First-principles data

According to DFT-LDA, neon (space group Fm-3m) (P = 4 GPa) (remark: doubtful) has a mh* (harmonic average over directions) of 2.940 m_0. At the r²SCAN+rVV10 level, Ca6Bi2P (space group P21/c) shows a Bi 6s orbital occupancy per atom of 1.9, an occupied Bi 6s band center relative to the Fermi level of -11.11 eV, a Bi 6p orbital occupancy per atom of 4.9, an occupied Bi 6p band center relative to the Fermi level of -2.56 eV, a P 3p orbital occupancy per atom of 5.0 and an occupied P 3p band center relative to the Fermi level of -2.76 eV. According to DFT (PBEsol), Ti6IrGa (space group Pm-3) has a cell volume per atom of 15.4 A^3/atom. According to r²SCAN with HSE06 band edges, magnesium on the potassium site in perovskite potassium magnesium fluoride (space group Pm-3m) has a donor level (+/0) above Ev of 7.53 eV, a donor level (+/0) below Ec of 2.08 eV, an acceptor level (0/-) above Ev of 8.36 eV and an acceptor level (0/-) below Ec of 1.24 eV. According to r2SCAN meta-GGA, AgCuIn (space group I4mm) (-1.5% biaxial strain in the (100) plane) has a density of states within about 0.2 eV of the Fermi energy of 0.237 states/eV per atom, an average band velocity magnitude at EF of 12.30 10⁵ m/s, a strain-induced change in total energy of 0.495 meV atom⁻¹ and an average in-plane normal stress (+ tensile, − compressive) of 0.059 GPa. According to HSE06 hybrid DFT, Th3ZrC4 (space group R-3m) has a magnetization M of 0.00 μ_B/atom. According to r²SCAN+rVV10, the (001) K2NiF4-type Sr2CrO4 surface (18.8 Å slab) (remark: doubtful: it includes the strain energy of another functional's geometry) has an E_surf of 0.87 J/m^2. According to r2SCAN meta-GGA, ScZr2Ir4Zn (space group R-3m) has a wavelength at the reflectance minimum of 430 nm and a dip reflectance of 41 %. At the r²SCAN with HSE06 band edges level, hydrogen at an interstitial site in BaAgSeF (space group P4/nmm) (under the most favorable growth conditions for the defect) shows a charge-state +1 formation energy (EF at the VB maximum) of 0.84 eV, a charge-state 0 formation energy (EF at the VB maximum) of 2.37 eV and a charge-state -1 formation energy (EF at the VB maximum) of 3.68 eV. According to r2SCAN meta-GGA, Ti5Mo4Pd (space group P4/mmm) has an EFG tensor eigenvalue Vzz for Pd of -8.51 ×10²¹ V/m², a η of the EFG at Pd of 0.00, a modulus of the palladium nuclear quadrupole coupling e²Qq/h of 136 MHz and a highest zero-field quadrupole resonance frequency of the Pd nuclei of 40.7 MHz. At the DFT-LDA level, TaRuNiAl (space group F-43m) shows a heat of formation of -0.47 eV/atom. At the r2SCAN meta-GGA level, Rb3NaV2O7 (space group C2/m) shows a splitting of the top two valence bands of 0.01 eV.